DFT results

| Formula | Space group | Case | Method | Energy gain of the trapped state over the delocalized state [eV] | Energy level above the valence band maximum [eV] | Lattice distortion energy [eV] | Hopping activation energy E_a [eV] |
|---|---|---|---|---|---|---|---|
| Y3O4Br | Cmcm | self-trapped hole | r²SCAN | 0.57 | 1.55 | 0.98 | 0.23 |